First-principles data

| compound | symmetry | functional | result |
|---|---|---|---|
| RbIn4 | I4/mmm | DFT (r2SCAN) | Im ε_inter at ħω = 0.5 eV 40; Im ε_inter at ħω = 0.75 eV 16; Im ε_inter at ħω = 1 eV 9.3; Im ε_inter at ħω = 1.25 eV 27; Im ε_inter at ħω = 1.5 eV 18; Im ε_inter at ħω = 2 eV 24 |
| Hf4RhAu | P4/mmm | DFT (r2SCAN) | Im ε_inter at ħω = 3 eV 17; Im ε_inter at ħω = 5 eV 9.5 |
| V4W2Al3C3 | C2/c | DFT (r2SCAN) | Im ε_inter at ħω = 0.5 eV 55; Im ε_inter at ħω = 0.75 eV 26; Im ε_inter at ħω = 1 eV 18; Im ε_inter at ħω = 1.25 eV 16; Im ε_inter at ħω = 1.5 eV 19; Im ε_inter at ħω = 2 eV 13 |
| HfCo4Au | F-43m | DFT (r2SCAN) | Im ε_inter at ħω = 0.5 eV 84; Im ε_inter at ħω = 0.75 eV 72; Im ε_inter at ħω = 1 eV 56; Im ε_inter at ħω = 1.25 eV 32; Im ε_inter at ħω = 1.5 eV 31; Im ε_inter at ħω = 2 eV 18 |